r2SCAN meta-GGA run on W7ReC8 (P-6m2), partner: Ni(001) finished: work of adhesion at the interface with Ni(001) calculated with the r2SCAN functional = 4.81 J/m^2